Formula, Space group, Case, Functional, Remark, Result
ε-Ag2V4O11, C2/m, -, r2SCAN meta-GGA, -, elastic modulus c46 8.0 GPa
Au6GaSn, R-3, -, r2SCAN meta-GGA, -, Au–Ga nearest-neighbor distance 2.60 Å; Au–Sn nearest-neighbor distance 2.86 Å
BaSrMg2Sn2, P-3m1, -, r2SCAN meta-GGA, -, "ħω_p 1.53 eV; √⟨v_F²⟩ 5.41 ×10⁵ m/s; product of electrical resistivity ρ and carrier mean free path λ 120 ×10⁻¹⁶ Ω m²; ħω_p,min 1.42 eV; highest plasma frequency ωp in any direction 1.71 eV; ρ × λ (best axis) 108 ×10⁻¹⁶ Ω m²"
KNp2RhS4, Cmcm, -, r2SCAN meta-GGA, -, "unsigned on-site spin magnetic moment (Rh, w/ SOC) 0.31 Bohr magnetons; unsigned on-site spin magnetic moment (Np, w/ SOC) 3.23 Bohr magnetons"
SrZnCl4, I41/a, -, HSE06 hybrid DFT, -, theoretical bandgap energy 6.1 eV
As2GaLiRb2, Ibam, -, r2SCAN+rVV10, -, average Rb Bader charge 0.72 e; average Li Bader charge 0.87 e; average Ga Bader charge 0.62 e; average As Bader charge -1.47 e
AlCl4TlZn2, Cm, at the lattice parameters of Hg2TlAlCl4, r2SCAN meta-GGA, doubtful, theoretical Eg^dir 1.022 eV
amorphous Sb27As18Se55, -, -, r2SCAN+rVV10, a learned potential made the glass, mass density 5.035 g cm⁻³; elastic modulus 19.812 GPa; average coordination number 2.543; mean bond length 2.579 Å; energy of formation -0.121 eV/atom